First-principles data

Within PET-MAD-S 1.6 (machine-learned potential), Cu2InAlS4 [I-4] is found to have an E_f of -0.82 eV atom⁻¹.

tetragonal AlScCu2O2Te2 [No. 99] was studied in GGA-PBEsol, where its E_f equals -1.36 eV atom⁻¹.

monoclinic MgCdHgSe3 [No. 8] was studied in r²SCAN, where its E_f equals -0.82 eV atom⁻¹.

Within r²SCAN, orthorhombic Co5Ni2Pt [No. 59] is found to have an E_f of -0.04 eV atom⁻¹.

Within r²SCAN, monoclinic Ni4Pd5Pt2 [No. 12] is found to have an E_f of -0.02 eV atom⁻¹.

Within PET-OMAD-S (machine-learned potential), cubic PtPdSi [No. 216] is found to have an E_f of -0.75 eV atom⁻¹.

Within r²SCAN, monoclinic Zr2TiSnO8 [No. 3] is found to have an E_f of -3.12 eV atom⁻¹.

Within r²SCAN, tetragonal CoRh [No. 123] is found to have an E_f of 0.02 eV atom⁻¹.

Within r²SCAN, hexagonal AlBC [No. 187] is found to have an E_f of -0.04 eV atom⁻¹.

Within r²SCAN, cubic Mg4Rh7As6 [No. 229] is found to have an E_f of -0.70 eV atom⁻¹.

monoclinic Y2CoPtO6 [No. 14] was studied in r²SCAN+U, where its E_f equals -2.50 eV atom⁻¹.

Within r²SCAN, rhombohedral Co4PtMn3 [No. 160] (remark: doubtful) is found to have an E_f of 0.02 eV atom⁻¹.

monoclinic Bi6HfO8(PO4)2 [No. 5] was studied in r²SCAN, where its E_f equals -2.00 eV atom⁻¹.

Within HSE06, tetragonal Ca2Rh [No. 140] (remark: doubtful: it includes the strain energy of another functional's geometry) is found to have an E_f of -0.37 eV atom⁻¹.

Within GGA-PBEsol, FrNaHgS2 [I-4m2] is found to have an E_f of -0.81 eV atom⁻¹.

monoclinic Zr5S2 [No. 15] was studied in MACE-MPA-0 (machine-learned potential) (remark: doubtful: it relaxed to a cell whose proportions differ from the given one's by over 8%), where its E_f equals -0.92 eV atom⁻¹.

tetragonal ordered Pt2AuIn0.5Ga0.5 [No. 123] was studied in GGA-PBEsol, where its E_f equals -0.29 eV atom⁻¹.

tetragonal Sc3NiAl2 [No. 123] was studied in r²SCAN, where its E_f equals -0.47 eV atom⁻¹.

trigonal Rb2GdScS4 [No. 164] was studied in r²SCAN+rVV10, where its E_f equals -2.06 eV atom⁻¹.

Measurements on CaC2 (I4/mmm) find a formation enthalpy of -62.7 kJ/mol (298 K). tetragonal CaC2 [No. 139] was studied in BEEF-vdW, with its ensemble's spread, where its E_f equals -0.13 eV atom⁻¹.

Within r²SCAN, TbHf2Co9 [R-3m] is found to have an E_f of -0.18 eV atom⁻¹.

TiTa8W2 [C2/m] was studied in r²SCAN, where its E_f equals -0.03 eV atom⁻¹.

Within r²SCAN+U, monoclinic Co3Mn5O16 [No. 8] is found to have an E_f of -1.43 eV atom⁻¹.

Within r²SCAN, orthorhombic VPd4Ag [No. 47] is found to have an E_f of -0.18 eV atom⁻¹.

hexagonal Cd2Ti4N3 [No. 186] was studied in r²SCAN, where its E_f equals -1.37 eV atom⁻¹.

Within LDA, Co2WAl2 [I4/mmm] is found to have an E_f of 0.22 eV atom⁻¹.

Within r²SCAN, cubic Mg7Ga [No. 225] is found to have an E_f of -0.01 eV atom⁻¹.

A15 Nb3Ge was studied in r²SCAN, where its E_f equals -0.33 eV atom⁻¹.

spinel Y2MgTe4 was studied in HSE06, where its E_f equals -1.49 eV atom⁻¹.

Within MACE-MPA-0 (machine-learned potential), orthorhombic MgTiPt4Ga2 [No. 38] is found to have an E_f of -0.77 eV atom⁻¹.

monoclinic LiWO3 [No. 12] was studied in r²SCAN+U, where its E_f equals -2.20 eV atom⁻¹.

Within r²SCAN, tetragonal PtGe4 [No. 125] is found to have an E_f of 0.02 eV atom⁻¹.